DFT results

formula & symmetry & case & functional & result \\
\hline
AgSr$_{2}$P & R$\bar{3}$m & - & DFT-r2SCAN & lowest optical phonon at the zone centre (negative if imaginary) 62.96 cm⁻¹; mean lattice thermal conductivity at 300 K 0.877 W/(m K); lattice thermal conductivity across the c axis at 300 K 0.953 W/(m K); lattice thermal conductivity along the c axis at 300 K 0.726 W/(m K); mean lattice thermal conductivity at 300 K with a single isotope of each element 0.879 W/(m K) \\
Sn$_{3}$Sr$_{2}$O$_{8}$ & P6$_{3}$mc & for T = 600 K & DFT-r2SCAN & lattice thermal conductivity (a) 2.8 W/(m K); lattice thermal conductivity (b) 2.8 W/(m K); lattice thermal conductivity (c) 2.0 W/(m K) \\